Simulation summary

* LaMnPdSi2 (I-4m2): DFT (r2SCAN) density 6.42 g/cm³, energy above competing phases -28 meV/atom, cohesive energy 4.94 eV/atom, states at Fermi level 0.30 per eV per atom